First-principles data

formula  method  shortest interatomic distance across the interface [Å]
P3221 SiO2(10-10) on R-3m KSmS2(10-14)  r²SCAN+rVV10  2.13